Compound	Theory	Remark	Hole barrier [eV]
Pt3Cu on amorphous Al2O3	r2SCAN with HSE06 band edges	a learned potential made the glass; doubtful	3.137
crystalline TaWN2–a-HfO2 interface	r2SCAN with HSE06 band edges	a learned potential made the glass; doubtful	3.669
IrTl–a-HfO2 interface	r2SCAN with HSE06 band edges	a learned potential made the glass; doubtful	3.81
CaSr on amorphous Al2O3	r2SCAN with HSE06 band edges	a learned potential made the glass; doubtful	5.09